First-principles data

With DFT (r2SCAN), we obtain for CuVS₃ [Pmn2₁, #31] a total magnetic moment per atom of 0.0 μB/atom.
With DFT (r2SCAN), we obtain for La₂CoPd₃Ge₄ [P4mm, #99] a minimum Co–Ge interatomic distance of 2.35 Å, a minimum Pd–Ge interatomic distance of 2.51 Å, a minimum La–Ge interatomic distance of 3.16 Å and a minimum La–Pd interatomic distance of 3.31 Å.
With r2SCAN+rVV10 shifted to the HSE06 gap, we obtain for Rb₂(OH)Br [P2₁/m, #11] a refractive index in the long-wavelength limit of 1.58, a high-frequency dielectric constant ε_∞ of 2.50, a n(589 nm) of 1.60, an optical anisotropy Δn in the long-wavelength limit of 0.007, an optical birefringence at 589 nm of 0.007 and an Abbe value of 45.
With r2SCAN+rVV10, we obtain for a bilayer with PbI₂ on top of Sb₂Te₃ a binding energy E_b of 10.72 meV Å⁻² and an interfacial distance of 3.734 Å.
Calculations on Na₃PaO₄ [Fmmm, #69] with r2SCAN shifted to the HSE06 gap + spin-orbit coupling yield a refractive index n_a at 589 nm of 1.75, a n_b(589 nm) of 1.86 and an index of refraction along c at a wavelength of 589 nm of 1.79.
With hybrid DFT (HSE06), we obtain for Rb₃TcH₈ [I4̄2m, #121] a computed E_g^dir of 3.59 eV and a computed E_g (with SOC) of 3.49 eV.
With DFT (r2SCAN), we obtain for YAuSe₂ [P4̄2₁m, #113] a Bader partial charge averaged over Y sites of 1.96 e, a Bader partial charge averaged over Au sites of -0.13 e and a Bader partial charge averaged over Se sites of -0.92 e.
With DFT (r2SCAN), we obtain for YPd₃In₂ [P3̄m1, #164] a ΔE_f of -0.8 eV atom⁻¹.
Calculations on HfZrO4 [I41/a] (at 300 K) with DFT (r2SCAN) yield a κ_L along a of 3.5 W m⁻¹ K⁻¹, a κ_L,b of 3.5 W m⁻¹ K⁻¹ and a LTC along the c-axis of 2.9 W m⁻¹ K⁻¹.
With DFT (r2SCAN), we obtain for CaMnGe3 [P63/mmc] a small-sphere absorption in water over the 400–700 nm range of 11 μm²/μm³ and a small-sphere absorption in water over the 700–1350 nm range of 3.4 μm²/μm³.
Calculations on hole-type charge carriers in Cu₄SiP₈ [I4₁/a, #88] with r2SCAN + spin-orbit coupling (remark: The undoped crystal's own electrons and holes change the coefficient by 10 μV/K or more up to 10¹⁸ per cm³ at 900 K, and the second set's often at heavier doping and lower temperature too. Those values hang on the gap, and on giving electrons and holes the same relaxation time. r2SCAN usually makes a gap too narrow. HSE06 gives these bands a gap of 1.91 eV) yield an absolute Seebeck coefficient S(T = 300 K) at doping level N = 1e+18 cm⁻³ of 644 uV/K, an absolute Seebeck coefficient S(T = 300 K) at doping level N = 1e+19 cm⁻³ of 446 uV/K, an absolute Seebeck coefficient S(T = 300 K) at doping level N = 1e+20 cm⁻³ of 250 uV/K and an absolute Seebeck coefficient S(T = 300 K) at doping level N = 1e+21 cm⁻³ of 77 uV/K.
Calculations on h-GaTe (temp. 600 K) with r2SCAN+rVV10 yield a median phonon group velocity (heat-carrying modes, minimum-κ direction) of 0.80 km/s and a median relaxation time of heat-carrying phonons along the lowest-κ direction of 45 ps.